DFT results

When La₃Ir₂O [C2/c, #15] is calculated with r²SCAN, the unit cell volume is 570.7 Å³, the number of formula units Z is 4 and the volume per atom is 23.78 Å³. We ran r²SCAN+rVV10 on CsHgP [Cmcm, #63] and found that its unit cell volume (Z = 4) is 431.5 Å³ and its volume per atom is 35.96 Å³. We ran r²SCAN on Cs2MgPbSeS3 [Cm] and found that its unit cell volume is 506.5 Å³, its number of formula units Z is 2 and its volume per atom is 31.66 Å³. We ran GFN1-xTB (tight binding) on TaMo₃S₄Se₄ [P3m1, #156] (remark: doubtful: it relaxed to a cell whose proportions differ from the given one's by over 8%) and found that its unit cell volume is 223.8 Å³ and its number of formula units Z is 1. When InB2AlP4 [Pm] is calculated with r²SCAN, the unit cell volume is 137.0 Å³ and the number of formula units Z is 1. When MnRhTe [F4̄3m, #216] is calculated with PET-OMat-S (machine-learned potential), the unit cell volume is 234.9 Å³, the number of atoms in the cell is 12 and the volume per atom is 19.58 Å³. We ran PBE+U on Ag₂SnV₃O₈ [Cc, #9] and found that its unit cell volume (56 atoms) is 693.8 Å³ and its volume per atom is 12.39 Å³. When Ta₄IrRhAl₆ [P3̄m1, #164] is calculated with r²SCAN, the unit cell volume (12 atoms) is 182.8 Å³ and the volume per atom is 15.23 Å³. We ran PBEsol on Fr₂KH₃ [I4/mmm, #139] and found that its unit cell volume (Z = 2) is 346.1 Å³. We ran PBE on Sc₂HfO₄S [P6₃/mmc, #194] and found that its unit cell volume (16 atoms) is 204.0 Å³ and its volume per atom is 12.75 Å³. We ran SevenNet-0 (machine-learned potential) on TeSe [P63mc] (remark: doubtful: it relaxed to a cell whose proportions differ from the given one's by over 8%) and found that its unit cell volume is 173.3 Å³ and its number of atoms in the cell is 4. We ran r²SCAN on TaWSi₄ [P4/nmm, #129] and found that its unit cell volume (12 atoms) is 167.4 Å³ and its volume per atom is 13.95 Å³. We ran HSE06 on CdSb₂O₄ [P4₂/mbc, #135] and found that its unit cell volume is 508.8 Å³ and its number of formula units Z is 4. When defect stannite ZnIn₂Se₄ [I4̄2m, #121] is calculated with PBE+D4, the unit cell volume (Z = 2) is 378.1 Å³. When SrCdZn₂Sn [Imm2, #44] is calculated with PET-MAD-S 1.6 (machine-learned potential), the unit cell volume (Z = 2) is 235.3 Å³ and the volume per atom is 23.53 Å³. We ran HSE06 on Y₂AlN₃ [C2/m, #12] and found that its unit cell volume (24 atoms) is 304.6 Å³. When FeRu4CoAl6 [Amm2] is calculated with PBEsol (remark: not the ground state), the unit cell volume is 305.2 Å³ and the number of formula units Z is 2. When Na₄TaNb₃N₈ [P4̄, #81] is calculated with r²SCAN, the unit cell volume is 249.0 Å³, the number of formula units Z is 1 and the volume per atom is 15.57 Å³. When CeNiTeO₆ [P4₂nm, #102] is calculated with r²SCAN+U, the unit cell volume is 227.3 Å³ and the number of formula units Z is 2. When NiPtH₆ [R3̄, #148] is calculated with r²SCAN, the unit cell volume (hexagonal axes, Z = 3) is 179.8 Å³. When FeRh₂Cu [Fm3̄m, #225] is calculated with r²SCAN, the unit cell volume is 207.5 Å³ and the number of atoms in the cell is 16. When IrCoAl₂ [Fm3̄m, #225] is calculated with MACE-MPA-0 (machine-learned potential), the unit cell volume is 205.3 Å³ and the number of formula units Z is 4. When Mg₃ScAlN₄ [P6₃mc, #186] is calculated with r²SCAN, the unit cell volume (18 atoms) is 221.8 Å³. When BaSr2AlO [P4/mmm] is calculated with PBEsol+D3, the unit cell volume (5 atoms) is 139.1 Å³. When NiGeWO₆ [Pbcn, #60] is calculated with r²SCAN+U, the unit cell volume (Z = 4) is 366.1 Å³ and the volume per atom is 10.17 Å³. When Ti3Co2Zn [P4/mmm] is calculated with PET-OMat-S (machine-learned potential), the unit cell volume is 83.93 Å³ and the number of formula units Z is 1. When LaGaO₂S [P4mm, #99] is calculated with r²SCAN+rVV10, the unit cell volume is 83.53 Å³, the number of atoms in the cell is 5 and the volume per atom is 16.71 Å³. When Cd₅ZnSSe₅ [R3, #146] is calculated with PBEsol, the unit cell volume (hexagonal axes, 36 atoms) is 953.8 Å³. When Ti3Pt3Al2 [P63/mcm] is calculated with r²SCAN, the unit cell volume (Z = 2) is 252.6 Å³. When LaZnPS [R3̄m, #166] is calculated with BEEF-vdW, the unit cell volume (hexagonal axes, 24 atoms) is 570.6 Å³. When In₂Ga₃Sn [C2/c, #15] is calculated with r²SCAN, the unit cell volume (24 atoms) is 545.0 Å³. We ran r²SCAN on CdInAsTe [R3m, #160] and found that its unit cell volume (hexagonal axes, 12 atoms) is 380.1 Å³ and its volume per atom is 31.68 Å³.